- tetragonal Ru3Ti2Y (space group P4/mmm), (1 1 0) surface, 4.4 Å thick film: PBEsol+DMFT largest lasting moment of a d shell in the paramagnet 0.119 μB, largest instantaneous moment of a d shell 1.551 μB, mass enhancement of the quasiparticles 1.145
- C5H13ClN2O (space group P21): HSE06 calculated least direct gap 6.79 eV, calculated band gap with spin-orbit coupling 6.74 eV
- monoclinic U3Ba4O10 (space group C2): r2SCAN+U shifted to the HSE06 gap calculated onset above band gap 0.39 eV, onset of direct absorption at 10 per μm 5.66 eV, direct absorption at 589 nm 1.1 per μm, efficiency of an ideal solar cell 0.5 μm thick by direct absorption 17.5 %
- tetragonal AuCoY2C (space group P4/mmm): r2SCAN plasma frequency 3.41 eV, rms Fermi velocity 4.48 ×10⁵ m/s, resistivity times mean free path 19.7 ×10⁻¹⁶ Ω m², lowest plasma frequency 3.36 eV, highest plasma frequency 3.49 eV, resistivity times mean free path along best axis 19.3 ×10⁻¹⁶ Ω m²
- tetragonal RhTlNaF6 (space group P4_2nm): r2SCAN formation energy -2.11 eV/atom
- orthorhombic CuAgS (space group Pnma), (1 1 0) surface, Ag-terminated, with Cu2S2 beneath, from the bulk band edges: HSE06 surface ionization energy 5.64 eV
- monoclinic MoKBr6 (space group C2/c): r2SCAN+U+rVV10 nearest neighbours (Mo–Br) 2.49 Å, nearest neighbours (K–Br) 3.30 Å
- orthorhombic CoTa3B7 (space group Cmcm): r2SCAN plasma frequency 3.53 eV, rms Fermi velocity 3.52 ×10⁵ m/s, resistivity times mean free path 15.2 ×10⁻¹⁶ Ω m², lowest plasma frequency 3.38 eV, highest plasma frequency 3.72 eV, resistivity times mean free path along best axis 13.6 ×10⁻¹⁶ Ω m²